First-principles data

* SrZnPdGe2 [#119]: PBEsol unit cell volume 192.9 Å³, number of formula units Z 2, volume per atom 19.29 Å³
* AgCu2 [I4/mmm]: PBEsol unit cell volume (6 atoms) 79.53 Å³
* LaAgGa [P63/mmc]: r2SCAN unit cell volume (Z = 2) 145.1 Å³
* SrGeS2 [#166]: r2SCAN unit cell volume (hexagonal axes) 287.2 Å³, number of atoms in the cell 12, volume per atom 23.93 Å³
* zinc-blende CdSe [F-43m]: HSEsol unit cell volume 223.7 Å³, number of formula units Z 4
* Co2GaGe2 [P-3m1]: PBEsol unit cell volume 66.80 Å³, number of formula units Z 1
* Ca3Ga4Si2 [#12]: PET-OMat-S (machine-learned potential) unit cell volume (Z = 2) 403.0 Å³
* PdNiSi2 [#123]: PBEsol (remark: doubtful: it relaxed to a cell whose proportions differ from the given one's by over 8%) unit cell volume (4 atoms) 49.68 Å³
* YBi23Ge2O40 [#1]: r²SCANh unit cell volume 1051 Å³, number of formula units Z 1
* AgInCuSn [#31]: LDA unit cell volume (Z = 2) 154.3 Å³
* wurtzite ZnO [P63mc]: PBEsol unit cell volume (Z = 2) 47.55 Å³, volume per atom 11.89 Å³
* Tl4O(CO3) [#2]: r2SCAN unit cell volume (Z = 2) 376.7 Å³, volume per atom 20.93 Å³